Simulation summary

GaAgCu in P4/nmm; r2SCAN meta-GGA; main component Vzz of the EFG tensor at Cu: 0.97 ×10²¹ V/m²; η of the EFG at Cu: 0.00; size of the Cu NMR quadrupolar coupling CQ: 5.14 MHz; position of the highest-frequency peak in the copper NQR spectrum: 2.57 MHz; main component Vzz of the EFG tensor at Ag: 1.10 ×10²¹ V/m²; η of the EFG at Ag: 0.00
ZnLi2N2H2 in Pbcn; r2SCAN meta-GGA; size of the N NMR quadrupolar coupling CQ: 2.44 MHz; position of the highest-frequency peak in the nitrogen NQR spectrum: 2.44 MHz; main component Vzz of the EFG tensor at H: 3.70 ×10²¹ V/m²; η of the EFG at H: 0.05; size of the H NMR quadrupolar coupling CQ: 0.256 MHz; position of the highest-frequency peak in the hydrogen NQR spectrum: 0.195 MHz
wurtzite indium arsenide, interstitial F atom; the study of a defect (r2SCAN+rVV10, against HSE06's band edges); mid-gap defect formation energy in the most favourable chemical-potential limit: 0.91 eV; ΔEf of the interstitial (EF at mid-gap, μ of the pure element): -2.63 eV
Li2KRbTe2 in P4mm; r2SCAN+rVV10; CBM effective mass: 0.28 m_e
tungsten aluminum boride MAB phase, electrons; HSE06+SOC; S at carrier concentration 1e+18 cm⁻³ and T = 600 K: -24 μV K⁻¹; S at carrier concentration 1e+19 cm⁻³ and T = 600 K: -24 μV K⁻¹; S at carrier concentration 1e+20 cm⁻³ and T = 600 K: -25 μV K⁻¹; S at carrier concentration 1e+21 cm⁻³ and T = 600 K: -25 μV K⁻¹
MgHgIn in P-62m, (11-21) surface; r2SCAN meta-GGA; surface energy γ: 0.45 J m-2
2H-tungsten disulfide in P63/mmc, vacant S site; HSE06 hybrid DFT; magnetic moment (q = 0): 0 μB; magnetic moment (q = -1): 1 μB
HgKSbBr6 in P312; r2SCAN+rVV10; effective mass of electrons in the (001) plane: 0.76 m_e; me* along c: 0.67 m_e
CdHgTeS in R3m; r2SCAN+rVV10; density of states at the Fermi energy including spin-orbit interaction: 0.00 per eV per atom
Mn4Sr3RaO12 in P-6m2; r2SCAN+U; CBM effective mass: 3.10 m_e
Zn3MgS2Te2 in R3m; PET-OMAD-S (machine-learned potential); elastic constant C44: 12.97 GPa; νH: 0.334; polycrystalline P-wave velocity: 4.157 km/s; isotropic aggregate VS: 2.075 km/s; Debye temperature ΘD from the average sound velocity: 238.9 K
Al3MnSc3Ge2 in P-62m; r2SCAN meta-GGA; shear modulus: 72.2 GPa; Young's modulus (Y): 174 GPa; Poisson's ratio: 0.20; ρ_calc: 4.41 g/cm^3; hydrostatic bulk modulus: 98.2 GPa; universal anisotropy: 0.34
1L-PdSe2/1L-HfSe2; r2SCAN+rVV10 with HSE06 band edges (remark: this method failed a lab check: barrier for holes); ΔEv (HfSe2 relative to PdSe2): 0.109 eV
GaFe5(100) slab in C2/m, t_film = 3.4 Å; HSE06 hybrid DFT; density of states within about 0.2 eV of the Fermi energy: 0.340 states/eV per atom; maximum site-projected spin moment: 3.219 μB
indium in Fmmm; r2SCAN meta-GGA; spectral extent of optical hyperbolicity: 0.00 eV; average imaginary part of the interband relative permittivity (800–2500 nm): 45
HfAuAg in I4mm; DFT (PBEsol); lowest ω_opt(Γ) (< 0 if imaginary): 104.2 cm⁻¹